When BaO (Fm-3m) is measured, the linear thermal expansion coefficient is 17.8 10⁻⁶/K (cubic), the Grüneisen parameter is 1.555 (rock salt, 280 K), the heat capacity is 47.278 J/(mol K) (298.15 K) and the standard entropy is 70.4 J/(mol K) (298 K). Within LDA, rock salt BaO is found to have an average linear thermal expansion coefficient at 300 K of 12.61 10⁻⁶/K, a mean Gruneisen parameter ⟨γ⟩ (300 K) of 1.708, an isobaric heat capacity at 300 K of 47.66 J/(mol K) and a 298.15 K entropy of 70.18 J/(mol K).